DFT results

Calculations on LiTlNbF6 in No. 163 with r²SCAN yield a formation energy per atom of -2.97 eV atom⁻¹.

Calculations on Tm6WO12 in No. 148 with r²SCAN yield a formation energy per atom of -3.73 eV atom⁻¹.

With RPA@r²SCAN, we obtain for wurtzite aluminium nitride a formation energy per atom of -1.61 eV atom⁻¹. Measurements on it find a formation enthalpy of -318 kJ/mol (298.15 K).

Calculations on La2Co2SnSi in No. 99 with r²SCAN yield a formation energy per atom of -0.52 eV atom⁻¹.

With r²SCAN+U, we obtain for SrAg2MnV2O8 in No. 15 a formation energy per atom of -2.12 eV atom⁻¹.

With r²SCAN, we obtain for Na2AcAlH8 in No. 10 a formation energy per atom of -0.34 eV atom⁻¹.

Calculations on Rb2CrCl2F4 in I4/mmm with r²SCAN+U yield a formation energy per atom of -2.52 eV atom⁻¹.

With HSE06, we obtain for MgNiCuZn in No. 216 a formation energy per atom of -0.15 eV atom⁻¹.